Computed values

β-Sr2SiO4 (space group P21/c), Sr vacancy, site 4e at 0.31 0.16 0.08, in the growth that favours it most
functional: r2SCAN with HSE06 band edges
remark: further charges may be stable
formation energy with Fermi level at valence band top (charge +1): 4.00 eV
formation energy with Fermi level at valence band top (charge 0): 3.92 eV
formation energy with Fermi level at valence band top (charge -1): 3.98 eV
formation energy with Fermi level at valence band top (charge -2): 5.93 eV

monoclinic AgCuGeSe3 (space group Cc, no. 9), V_Cu center, growth conditions giving the lowest defect formation energy
functional: r2SCAN with HSE06 band edges
formation energy with Fermi level at valence band top (charge 0): 0.46 eV
formation energy with Fermi level at valence band top (charge -1): 0.62 eV

monoclinic ordered AgInSe0.5S1.5 (space group C2, no. 5), H_i center, growth conditions giving the lowest defect formation energy
functional: r2SCAN+rVV10 with HSE06 band edges
formation energy with Fermi level at valence band top (charge +1): 0.41 eV
formation energy with Fermi level at valence band top (charge 0): 1.74 eV
formation energy with Fermi level at valence band top (charge -1): 3.24 eV

tetragonal ordered Mg0.5Cd0.5GeAs2 (space group I-4, no. 82), Sb_Ge center, 2d (0, 0.5, 0.75), growth limit minimizing the defect's ΔHf
functional: r2SCAN+rVV10 with HSE06 band edges
formation energy with Fermi level at valence band top (charge +1): 0.18 eV
formation energy with Fermi level at valence band top (charge 0): 1.28 eV
formation energy with Fermi level at valence band top (charge -1): 2.54 eV

monoclinic BaAg2PdF6 (space group C2/m, no. 12), K_Ba center, growth conditions giving the lowest defect formation energy
functional: r2SCAN with HSE06 band edges
formation energy with Fermi level at valence band top (charge 0): 0.26 eV
formation energy with Fermi level at valence band top (charge -1): 1.46 eV

tetragonal KCdSb (space group P4/nmm, no. 129), Ba_K center, growth conditions giving the lowest defect formation energy
functional: r2SCAN+rVV10 with HSE06 band edges
remark: further charges may be stable
formation energy with Fermi level at valence band top (charge +1): -0.02 eV
formation energy with Fermi level at valence band top (charge 0): 0.34 eV

trigonal SrMg2Sb2 (space group P-3m1, no. 164), La_Sr center, growth conditions giving the lowest defect formation energy
functional: r2SCAN+rVV10 with HSE06 band edges
formation energy with Fermi level at valence band top (charge +1): -1.11 eV
formation energy with Fermi level at valence band top (charge 0): 0.36 eV

3C-AlN, N_Al center, growth conditions giving the lowest defect formation energy
functional: r2SCAN with HSE06 band edges
formation energy with Fermi level at valence band top (charge +2): 5.39 eV
formation energy with Fermi level at valence band top (charge +1): 6.82 eV
formation energy with Fermi level at valence band top (charge 0): 9.22 eV
formation energy with Fermi level at valence band top (charge -1): 12.29 eV
formation energy with Fermi level at valence band top (charge -2): 16.80 eV